{"compound": "Ge2Bi5", "space_group": "P2/m, No. 10", "method": "r2SCAN+rVV10", "cell volume V (70 atoms) [Å³]": 2235}